| formula | symmetry | system | method | remark | result |
|---|---|---|---|---|---|
| monoclinic sodium hexafluoroferrate | - | - | r2SCAN+U | - | ΔE_f -2.90 eV atom⁻¹ |
| hexagonal mercuric oxide | - | - | r2SCAN and r2SCAN+rVV10 | signs depend on the cell's orientation | electronic contribution to the Pockels coefficient r11 1.91 pm/V; electronic contribution to the Pockels coefficient r41 0.00 pm/V |
| NH4CsF2 | Pnma | interstitial Cs | DFT-HSE06 | - | charge-state transition level (+/0) referenced to the VBM 7.60 eV; charge-state transition level (+/0) under the CBM 0.12 eV |
| ordered Cd0.5Zn0.5Te | P3m1 | Te_Zn, in the growth environment that most promotes this defect | r2SCAN+rVV10 with HSE06 band edges | further charges may be stable | midgap formation energy 1.30 eV |